Computed values

monoclinic Pt4RhCu5 (C2/m, #12) by r2SCAN meta-GGA → volume of the unit cell (Z = 2) 268.2 Å³
hexagonal NaN3 (sodium azide) (P-6m2, #187) by r2SCAN meta-GGA → volume of the unit cell 57.32 Å³, number of formula units Z 1
monoclinic BiAsTe3 (P2_1/m, #11) by DFT (PBEsol) → volume of the unit cell (10 atoms) 319.0 Å³
hexagonal K3P (tripotassium phosphide) (P6_3/mmc, #194) by DFT (PBE) → volume of the unit cell (Z = 2) 289.2 Å³, volume per atom 36.16 Å³
orthorhombic Ba(H2Se)(SeH)2 (Pmc2_1, #26) by r2SCAN+rVV10 → volume of the unit cell 324.8 Å³, number of atoms in the cell 16, volume per atom 20.30 Å³
tetragonal CaPt2SiGe (I4mm, #107) by HISS → volume of the unit cell 178.8 Å³, number of atoms in the cell 10
orthorhombic Eu2Au4ZnGaIn2 (C222, #21) by HSE06 hybrid DFT → volume of the unit cell (Z = 2) 465.1 Å³
orthorhombic BaAu2HfSe4 (I222, #23) by DFT (PBEsol) → volume of the unit cell (16 atoms) 441.0 Å³
trigonal Li4Bi3SbSe8 (P3m1, #156) by r2SCAN+rVV10 → volume of the unit cell (16 atoms) 414.7 Å³
monoclinic PtTe5 (P2/m, #10) by r2SCAN meta-GGA → volume of the unit cell 180.9 Å³, number of atoms in the cell 6
orthorhombic LaNi2SiN (Cmcm, #63) by DFT (PBEsol) → volume of the unit cell (Z = 4) 274.8 Å³
orthorhombic KY(TeO3)2 (Pnma, #62) by PBE0 → volume of the unit cell 725.6 Å³, number of atoms in the cell 40, volume per atom 18.14 Å³
tetragonal Ga4Al2N3As3 (P-4m2, #115) by DFT (PBEsol) → volume of the unit cell (Z = 1) 193.6 Å³
Ga3AlSb3As (Pm) by MACE-MPA-0 (machine-learned potential) → volume of the unit cell 226.2 Å³, number of formula units Z 1
monoclinic NaGeNbO5 (C2/c, #15) by r2SCAN meta-GGA → volume of the unit cell (32 atoms) 411.2 Å³
cubic NaSrHfNbO6 (F-43m, #216) by DFT (PBEsol) → volume of the unit cell 523.8 Å³, number of formula units Z 4, volume per atom 13.09 Å³